Formula	Functional	Remark	Cahill minimum lattice thermal conductivity at 300 K [W/(m K)]	Cahill minimum lattice thermal conductivity κ_min at high temperature [W/(m K)]	Longitudinal speed of sound [km s⁻¹]	Shear sound velocity [km s⁻¹]
amorphous C38H24B20N18 at 3.118 g/cm³	r2SCAN+rVV10	a learned potential made the glass; the glass is under strong stress	2.0	6.2	15.3	8.86
amorphous Si21In11Te68	r2SCAN+rVV10	a learned potential made the glass; its conductivities tend to be high	0.24	0.24	2.25	1.25
amorphous SiO2-BaO (26 mol% BaO, balance SiO2)	r2SCAN+rVV10	a learned potential made the glass	0.82	0.89	4.67	2.64
amorphous In81Zn19 oxide	r2SCAN+rVV10	a learned potential made the glass	0.90	1.0	5.01	2.48